First-principles data

Formula & Space group & Functional & Volume of the unit cell [Å³] & Number of formula units Z \\
\hline
Ba3Al2GeSi & C2/c & PET-OMat-S (machine-learned potential) & 899.1 & 4 \\
KSr$_{3}$SnCl$_{3}$ & Pm-3m, No. 221 & HSEsol & 257.4 & 1 \\